DFT results

C14H10FN3O (space group P-1)
functional: r2SCAN+rVV10
energy spacing of the two uppermost valence bands: 0.00 eV